At the DFT (PBEsol) level, Pb substituting for In in ZrZnInAl (Pmmm) (1 in 8) shows a DOS near EF (about ±0.4 eV) of 0.291 states/eV per atom.

At the r2SCAN+rVV10 level, tetragonal MgZnSnSe4 (I-4, no. 82) shows a vibrational Helmholtz energy A_vib at 50 K of 28 meV per atom, a vibrational Helmholtz energy A_vib at 100 K of 23 meV per atom, a vibrational Helmholtz energy A_vib at 200 K of 1 meV per atom, a vibrational Helmholtz energy A_vib at 298 K of -32 meV per atom, a vibrational Helmholtz energy A_vib at 600 K of -177 meV per atom and a vibrational Helmholtz energy A_vib at 1000 K of -428 meV per atom.